First-principles data

With PBEsol, we obtain for NaNCO (R3m, #160) (biaxially strained by +1.2% in the (0001) plane) a C33 of 84.31 GPa, a C44 of 1.46 GPa, a strain energy per atom of 0.295 meV/atom, an average in-plane stress (tensile positive) of 0.446 GPa and a Poisson's ratio (Hill) of 0.390. Calculations on VCs$_2$OF$_5$ (Cm, #8) with r2SCAN yield a magnetization M of 0.0 μ_B/atom. Calculations on AgCsTeBr (P4/nmm, #129) with r2SCAN+rVV10 yield a magnetization M of 0.0 μ_B/atom. With VASP (r2SCAN), we obtain for Ge-doped GaAs (9×10¹⁴ cm⁻³) under +0.36% strain a dopant ionisation energy of 27.4 meV, a root-mean-square radius of 3.57 nm and a freeze-out temperature of 58.3 K. Calculations on CdTe:Cu,S ([Cu] = 10^19.5 cm⁻³, [S] = 10^19 cm⁻³) grown at 800 °C with anion share 1 with our DFT code (r2SCAN) yield a base-10 logarithm of the hole concentration per cm³ of 18.85, a log10 of the compensating charge density in cm⁻³ of 15.52 and a dopant supersaturation of -0.420 eV. Calculations on Fe$_4$O$_5$ (Cmcm, #63) with r2SCAN yield a density ρ of 5.73 g/cc, an E$_{hull}$ (compound itself excluded from the hull) of 90 meV/atom, an atomization energy per atom of 5.16 eV/atom and a density of states at the Fermi level of 0.23 per eV per atom. With r2SCAN with spin-orbit coupling, we obtain for ScSeBr (Pmmn, #59) an electronic band gap E$_g$ at the r²SCAN+SOC level of 1.61 eV. With r2SCAN+rVV10, we obtain for WSeBr$_4$ (I4, #79) a density ρ of 5.15 g/cc, an E$_{hull}$ (compound itself excluded from the hull) of 29 meV/atom and an atomization energy per atom of 3.33 eV/atom. Calculations on Pb$_2$MgCa$_3$ (I$\bar{4}$2d, #122) with HSE06 yield a calculated minimum direct energy gap of 1.07 eV. With r2SCAN, we obtain for RbNa(NO3)2 (R3m) a magnetization M of 0.0 μ_B/atom. Calculations on TaSb$_2$ (C2/m, #12) with PBE yield a volume of 23 Å^3/atom. With r2SCAN+rVV10, we obtain for Rb2CuInI6 (R3) a magnetization M of 0.0 μ_B/atom. Calculations on MnLiSb (F$\bar{4}$3m, #216) with r2SCAN yield a density ρ of 4.53 g/cc, an E$_{hull}$ (compound itself excluded from the hull) of 37 meV/atom and an atomization energy per atom of 2.91 eV/atom. With PBEsol, we obtain for ZnSrAsF (P4/nmm, #129) (remark: without LO-TO splitting) a highest phonon wavenumber at q = 0 (without LO–TO splitting) of 293 1/cm. Calculations on BiSbS2I2 (Pmn21) with r2SCAN yield a high-frequency dielectric constant of 8.87. With r2SCAN, we obtain for TaNb (P4/nmm) a C13 of 150.3 GPa, a C33 of 266.4 GPa, a C44 of 36.64 GPa, an isotropically averaged Drude plasma energy of 8.314 eV, a basal-plane Drude plasma energy ħω_p of 8.267 eV and a ħω_p,c of 8.408 eV. Calculations on KAl(CN2)2 (I41/acd) with r2SCAN yield an E$_f$ of -0.6 eV/atom. Calculations on fcc Ir (Fm-3m) with MACE-MPA-0 (machine-learned potential) yield a compression modulus of 447 GPa. Experiment gives Ir (Fm-3m) a bulk modulus of 358 GPa (298 K). Calculations on Pd₄TeSeS₆ (No. 1) with PET-MAD-S 1.6 (machine-learned potential) yield an arithmetic mean of the Voigt and Reuss shear moduli of 20.15 GPa, a Hill-averaged Young's modulus of 50.82 GPa, an ω$_{max}$(Γ) of the simulation cell of 467.7 1/cm, a mixing energy relative to Pd$_2$SeS$_3$ and Pd$_2$TeS$_3$ in the Pc structure of 0.306 meV/atom, a Poisson's ratio (Hill) of 0.261 and an aggregate compressional wave velocity V$_P$ of 3.425 km s⁻¹. With r2SCAN+rVV10, averaged at 300 K, we obtain for BiAu$_2$K (P4/nmm, #129) an average effective mass of holes of 0.99 m0. Calculations on TiScN$_2$ (R$\bar{3}$m, #166) with r2SCAN yield a smallest principal value of the phonon-limited resistivity tensor at 300 K of 14.61 micro-ohm cm, a maximum-to-minimum directional resistivity ratio of 1.07, a phonon contribution to the resistivity at 77 K (Ziman formula, r2SCAN meta-GGA) of 0.74 micro-ohm cm, a temperature coefficient of the phonon-limited resistivity at 300 K in r2SCAN of 0.489 % per K, an electron transport lifetime τ$_{tr}$ at 300 K (Drude model, r2SCAN) of 9.7 fs and a r2SCAN plasma frequency of 5.74 eV. Calculations on CuSrSi (P2$_1$3, #198) with r2SCAN yield a width of the hyperbolic energy window of 0.00 eV, a chroma √(a*² + b*²) of 10, a L* of 76, an a* of -10, a colour coordinate b* of 3 and a lowest of the three principal plasma energies of 1.55 eV. With r2SCAN, we obtain for ordered Si$_{0.5}$Sn$_{0.5}$ (P$\bar{6}$m2, #187) (remark: doubtful) an electron band mass of 0.13 m0. With PBEsol, we obtain for Ni$_2$ScSi$_2$ (I4/mmm, #139) a C33 of 252.0 GPa, a C44 of 80.14 GPa, a Poisson's ratio (Hill) of 0.318, an aggregate compressional wave velocity V$_P$ of 6.726 km s⁻¹, a transverse acoustic velocity v$_T$ in polycrystalline form of 3.476 km s⁻¹ and a Debye temperature derived from elastic moduli of 485.8 K. With r2SCAN+rVV10, with faces that PET-OMat relaxed and DFT didn't, we obtain for As2 Eu1 Zn2 (P3̄m1) (face: (0 0 1)) a nanoparticle formation energy at a size of 5 nm, from slabs relaxed only with a machine-learned interatomic potential of -0.754 eV/atom. Calculations on Sr2CuOsO6 (I4/m) with r2SCAN yield a density ρ of 7.10 g/cc, an E$_{hull}$ (compound itself excluded from the hull) of 7 meV/atom, an atomization energy per atom of 5.23 eV/atom and a density of states at the Fermi level of 0.46 per eV per atom. Calculations on TlK$_3$F$_4$ (R3m, #160) with r2SCAN with spin-orbit coupling yield a r2SCAN spin splitting at the valence band maximum of 3 meV, a Rashba parameter at the VBM (r2SCAN) of 0.15 eV Å, a single-axis spin fraction at the valence band edge in r²SCAN of 50 %, a r2SCAN overall share of valence-band-edge spins along a single axis of 50 % and a r²SCAN spin-splitting energy ΔE at the CBM of 71 meV. Calculations on Zn$_{11}$Pd$_6$Ca$_2$ (R$\bar{3}$m, #166) with r2SCAN yield a density ρ of 7.81 g/cc, an E$_{hull}$ (compound itself excluded from the hull) of 43 meV/atom, an atomization energy per atom of 2.85 eV/atom and a density of states at the Fermi level of 0.48 per eV per atom. Calculations on ScTe2 (P-3m1) with r2SCAN+rVV10 yield an E$_f$ of -1.0 eV/atom. Calculations on RuMnO$_4$ (I4$_1$/a, #88) with r2SCAN+U yield a maximum altermagnetic splitting ΔE$_{max}$ of 0.51 eV, an average altermagnetic spin splitting of 0.094 eV and an energy gain of the most stable altermagnetic configuration over the lowest non-altermagnetic one of 4.9 meV per magnetic atom. With r2SCAN+rVV10, we obtain for CuNiC$_2$N$_4$ (P2$_1$/c, #14) a largest site-resolved magnetic moment of 1.46 μ_B, a saturation magnetic polarisation J$_s$ of 0.00 T, an absolute DOS spin polarization at E$_F$ of 0.0 % and a lowest energy among non-FM spin configurations, referenced to FM of -33 meV per magnetic atom. Calculations on zinc-blende InP with PBEsol+D3(BJ) yield a directional harmonic mean hole mass ⟨1/m$_h$*⟩⁻¹ of 0.131 m0. Experimentally, it has a hole mass of 0.6 m_e (298 K, density-of-states).